r2SCAN predicts that CaTaPd6 (P4/mmm) has a shear elastic modulus of 71.1 GPa, an elastic modulus of 184 GPa, a transverse contraction ratio of 0.29, a calculated density of 11.1 g/cm^3, an inverse volume compressibility of 149 GPa and a universal elastic anisotropy (AU) of 0.23.